With r2SCAN+rVV10, we obtain for PdSiTi (space group P-6m2) a cell volume (3 atoms) of 43.57 Å³.

Calculations on Be3Cs2S4 (space group Ibam) with hybrid DFT (HSE06) yield a unit-cell volume of 780.8 Å³ and a number of formula units Z of 4.

With DFT (r2SCAN), we obtain for LiO2Pr (space group P4/mmm) a cell volume V of 50.12 Å³ and a number of formula units Z of 1.

Calculations on F6KNaSi (space group F-43m) with r2SCAN+rVV10 yield a unit-cell volume (Z = 4) of 487.8 Å³.